crystal; space group; system; theory; remark; E_f [eV per atom]
NbCoC (niobium cobalt carbide); #129; -; r2SCAN meta-GGA; -; -0.35
PbBi2HfO6 (lead bismuth hafnium oxide); #146; -; SCAN; -; -1.96
Lu2Tl2SSe3; #156; -; r2SCAN meta-GGA; -; -1.59
ScBC; #63; -; r2SCAN meta-GGA; -; -0.62
RhAg2Cu3; P3m1; -; MACE-MPA-0 (machine-learned potential); -; 0.14
intermetallic Mo6PtGa; #200; -; r2SCAN meta-GGA; -; -0.16
In2AlPSb2; #156; -; r2SCAN meta-GGA; -; -0.29
Ca3Ge3Mo2O12; #230; -; r2SCAN+U; -; -2.51
IrAu3; Pm-3m; -; RPA@r2SCAN; -; 0.36
KBiHg2Br8 (potassium bismuth mercury bromide); #2; -; r2SCAN+rVV10; -; -0.84
CsRbAu2; Amm2; -; r2SCAN meta-GGA; -; -0.34
intermetallic Sr7La; #225; -; r2SCAN meta-GGA; -; 0.06
intermetallic NiPtAl4; #123; SL with (m, n) = (1, 1); r2SCAN meta-GGA; -; -0.71
ScHfTiN3; P3m1; -; r2SCAN meta-GGA; -; -2.02
In4N3P; #6; -; rSCAN; doubtful: it includes the strain energy of another functional's geometry; -0.04
SrCd2InGe (strontium cadmium indium germanide); #107; -; PET-OMAD-S (machine-learned potential); -; -0.34